UTeO5 (Pbcm) / r²SCAN + spin-orbit coupling / spin splitting ΔEVB: 0.00 meV / valence-band spin-splitting strength αv: 0.00 eV Å / spin-splitting energy ΔE (CB): 0.00 meV / conduction-band spin-splitting coefficient α: 0.00 eV Å
Ba2GaGeP (P2_1/m) / r²SCAN + spin-orbit coupling / spin splitting ΔEVB: 0.00 meV / valence-band spin-splitting strength αv: 0.00 eV Å / spin-splitting energy ΔE (CB): 0.00 meV / conduction-band spin-splitting coefficient α: 0.00 eV Å